Computed values

[r2SCAN+rVV10 shifted to the HSE06 gap] monoclinic TlPuBr5 (C2/c): computed onset above band gap = 0.17 eV, onset of direct absorption at 10 per μm = 2.31 eV, direct absorption at 589 nm = 4.8 per μm, efficiency of an ideal solar cell 0.5 μm thick by direct absorption = 23.7 %
[a dielectric-dependent hybrid with spin–orbit coupling] PbHfO3/Sr0.5Pb0.5SnO3 on PbHfO3(001): hole barrier from the first layer into the second = 0.365 eV, computed first layer's gap = 3.484 eV, computed second layer's gap = 3.161 eV
[r2SCAN] tetragonal YPd2Al2 (I4/mmm): mean Bader charge (Y) = 1.80 e, mean Bader charge (Pd) = -2.53 e, mean Bader charge (Al) = 1.63 e
[r2SCAN] orthorhombic Mg8NiIn2 (Immm): absorption of a small sphere in water (400 to 700 nm) = 8.9 μm²/μm³, absorption of a small sphere in water (700 to 1350 nm) = 3.5 μm²/μm³
[r2SCAN] tetragonal La5CuIn4 (P4/mmm): volume = 29.5 Å³/atom
[r2SCAN+rVV10] monoclinic NaTlCa2Cl8 (P2/m): energy above hull = 24 meV/atom, cohesive energy = 3.59 eV/atom, density = 3.08 g/cm³, formation energy with spin-orbit coupling = -2.043 eV/atom
[r2SCAN] tetragonal Y5Ru4Ga (P4/mmm): width of hyperbolic range = 0.00 eV, mean interband ε2 from 800 to 2500 nm = 16
[r2SCAN] Sc2Ti2Ge2N (I4/mmm), (100) surface, 6.0 Å film: density of states within about 0.2 eV of the Fermi level = 0.918 states/eV per atom
[r2SCAN] monoclinic Na3Cd2OsO6 (C2/m): energy above hull = 0.0 meV/atom, cohesive energy = 4.03 eV/atom, density = 6.49 g/cm³, formation energy with spin-orbit coupling = -1.486 eV/atom
[r2SCAN with spin–orbit coupling] orthorhombic Au2O(SeO3)2 (Pba2) (remark: The undoped crystal's own electrons and holes change the coefficient by 10 μV/K or more up to 10¹⁸ per cm³ at 900 K, and the second set's often at heavier doping and lower temperature too. Those values hang on the gap, and on giving electrons and holes the same relaxation time. r2SCAN usually makes a gap too narrow. HSE06 gives these bands a gap of 3.03 eV; The holes are so heavy that they may hop rather than move in bands, which the calculation assumes): undoped carriers of each sign (900 K) = 1.9e+16 per cm³
[r2SCAN+U] tetragonal DyCrO4 (I4_122): quadrupole coupling size (O) = 2.63 MHz, highest NQR line (O) = 0.701 MHz
[r2SCAN with spin–orbit coupling] tetragonal Hf2Fe2Ir2ZnAl (P-4m2): orbital moments (spins along c, Fe) = 0.060 μB, orbital moments (spins along a, Fe) = 0.055 μB, orbital moments (spins along a, Ir) = 0.008 μB
[PBEsol] triclinic Pt2Ni2AgRu3 (P1) (remark: doubtful: it relaxed to a cell whose proportions differ from the given one's by over 8%): energy of formation = 0.19 eV/atom
[r2SCAN] orthorhombic WRh5 (Cmmm): shear modulus = 160 GPa, Young's modulus = 406 GPa
[r2SCAN] BaCu2HfS4 (I222): mean electron mass = 0.88 m_e
[r2SCAN+rVV10] orthorhombic zirconium pentatelluride (021)/cubic boron arsenide (110) interface: shortest distance across = 2.24 Å, interface dipole = -0.0561 eV
[r2SCAN] amorphous Ge25P6Se69 (remark: a learned potential made the glass): static dielectric constant = 8.145
[r2SCAN] W5NiIr4 (P4/mmm): permittivity at 633 nm (ε1) = 2.4, permittivity at 633 nm (ε2) = 30
[HSE06] tetragonal PdCuAsO (P4/nmm): lowest optical phonon at the zone centre (negative if imaginary) = 15.92 cm⁻¹
[r2SCAN+rVV10] F-43m SiC(110) on Fm-3m SrS(100), fit 2: work of separation = 0.727 J/m², shortest distance across = 2.38 Å, interface dipole = 2.21 eV
[HSE06] Pt5AlGa (P4/mmm): density of states within about 0.2 eV of the Fermi level = 0.530 states/eV per atom
[r2SCAN+rVV10] rhombohedral Ca3Bi2Te6 (R-3m): highest phonon frequency = 229 cm-1, highest longitudinal phonon frequency at gamma = 229 cm-1, mean phonon frequency = 107 cm-1, Debye temperature of the mean phonon frequency = 205 K, widest phonon gap = 0 cm-1, zero point energy = 19.9 meV/atom
[r2SCAN+DMFT at 600 K with a fixed double counting] cubic CrGe (P2_13), double counting: fixed, bands: r2scan, kelvin: 600: magnetic ions' share of the states at the poorer edge of the gap by DMFT, taken as 0 if there is no gap or a wide band sets it = 0.00 %
[r2SCAN] tetragonal Fe5Co3 (P4/mmm): interband ε2 (0.5 eV) = 22, interband ε2 (0.75 eV) = 15, interband ε2 (1 eV) = 19, interband ε2 (1.25 eV) = 21, interband ε2 (1.5 eV) = 20, interband ε2 (2 eV) = 17
[HSE06] orthorhombic Ba3Ga2N4 (Pnna): electronic permittivity = 5.88, refractive index = 2.43, birefringence = 0.102, reflectance below the gap = 0.173, electronic polarisability = 24.2 Å³ per formula unit
[r2SCAN] CaAg2TiF8 (P2/m): elastic constant (C11) = 22.1 GPa, elastic constant (C12) = 24.4 GPa, elastic constant (C13) = 22.2 GPa, elastic constant (C22) = 96.0 GPa, elastic constant (C23) = 28.4 GPa, elastic constant (C33) = 50.9 GPa
[PBEsol] monoclinic Sr4GeSeI2 (P2/m), constrained to the Sr4GeTeI2 lattice: lowest optical phonon at the zone centre (negative if imaginary) = 39.49 cm⁻¹
[r2SCAN and r2SCAN+U] trigonal BaNiTeO6 (P312) (remark: signs depend on the cell's orientation): ions' part of the Pockels coefficient (r41) = -0.77 pm/V, ions' part of the Pockels coefficient (r22) = 1.02 pm/V
[r2SCAN+rVV10] monoclinic MnH2Se2 (C2/m): computed band gap = 0.00 eV
[r2SCAN] NaHSO4 (P21/c): electron density of states mass = 0.55 m_e, effective density of conduction states at 300 K = 1e+19 per cm³, distance to the next conduction band = 1.63 eV, hole mass = 19 m_e, hole density of states mass = 23 m_e, effective density of valence states at 300 K = 2.7e+21 per cm³
[r2SCAN+rVV10] orthorhombic Tl2GeO3 (Cmc2_1), temperature: 300 K: frequency below which heat is carried in 100 nm grains (50%) = 33 cm-1, frequency below which heat is carried in 100 nm grains (90%) = 276 cm-1
[r2SCAN+U+rVV10] CsCaMnCl6 (C2): site moments (Mn) = 3.78 μB